Simulation summary

## (101) SnZrSe₃ surface in Pnma, No. 62
r2SCAN results
surface energy: 0.11 J/m2